Simulation summary

Task: estimate the HSE result for the (100) surface of KRh2As2 (I4/mmm) (7.9 Å film) (remark: doubtful: it includes the strain energy of another functional's geometry).
Answer: surface energy σ 1.0 J m-2

Task: estimate the r²SCAN result for AlLi2O4Pr(102) (I-42m).
Answer: surface energy σ 1.3 J m-2

Task: estimate the r²SCAN result for Be2C2Si(10-13) (P6_3mc) (remark: may be polar).
Answer: surface energy σ 2.5 J m-2

Q: What does r²SCAN give for the (11-20) surface of Mg2SiO4 (P-3m1)?
A: The surface energy σ is 1.6 J m-2.

Task: estimate the HSE result for La3O6Sc(010) (Amm2) (18.7 Å film).
Answer: surface energy σ 1.4 J m-2

Task: estimate the r²SCAN result for the (010) surface of LuBi3O6 (Pc).
Answer: surface energy σ 0.4 J m-2

Q: What does r²SCAN+rVV10 give for N4OSr3(112) (I4/mmm)?
A: The surface energy σ is 0.8 J m-2.

Task: estimate the HSE result for Mg2S5Zn3(100) (Imm2) (7.7 Å film).
Answer: surface energy σ 0.5 J m-2

Q: What does r²SCAN+rVV10 give for As2Mn2Te5Zn6(101) (I-4m2)?
A: The surface energy σ is 0.6 J m-2.

Q: What does r²SCAN give for the (10-11) surface of Ag6(TeO6)(O2) (R-3)?
A: The surface energy σ is 0.5 J m-2.

Task: estimate the r²SCAN+D3(BJ) result for the (010) surface of Cu4ZnAl (C2/m) (3.5 Å film).
Answer: surface energy σ 2.0 J m-2

Q: What does HSE give for Hf6PSi2(10-10) (P-62m) (18.6 Å film) (remark: doubtful: it includes the strain energy of another functional's geometry)?
A: The surface energy σ is 2.3 J m-2.

Task: estimate the r²SCAN result for the (110) surface of PaSn4 (I4/m).
Answer: surface energy σ 0.6 J m-2

Task: estimate the r²SCAN+rVV10 result for AgAlMg2Se4(110) (I-42m).
Answer: surface energy σ 0.6 J m-2

Task: estimate the r²SCAN+rVV10 result for Ag2KTe2(103) (P2_1/m).
Answer: surface energy σ 0.4 J m-2

Q: What does r²SCAN give for C5Y4(210) (Pbam)?
A: The surface energy σ is 1.3 J m-2.

Q: What does r²SCAN give for C36 NbZn2(11-21)?
A: The surface energy σ is 2.1 J m-2.

Q: What does r²SCAN give for AuGa2(100) (Fm-3m)?
A: The surface energy σ is 0.9 J m-2.

Task: estimate the r²SCAN result for GaGeLi(10-10) (P6_3mc) (terminated by a half layer of Li over GaGe).
Answer: surface energy σ 0.8 J m-2

Q: What does r²SCAN+U give for the (102) surface of CsV3O8 (P21/m)?
A: The surface energy σ is 0.3 J m-2.

Task: estimate the r²SCAN result for half-Heusler CoSbTi(210) (F-43m) (no spin).
Answer: surface energy σ 2.1 J m-2

Task: estimate the r²SCAN+rVV10 result for the (131) surface of Pb6S5 (C2/m).
Answer: surface energy σ 0.3 J m-2

Task: estimate the r²SCAN+rVV10 result for AsGe5Te4(001) (I4/mmm).
Answer: surface energy σ 0.3 J m-2

Q: What does r²SCAN+rVV10 give for H2SiCO(310) (P4/m)?
A: The surface energy σ is 0.1 J m-2.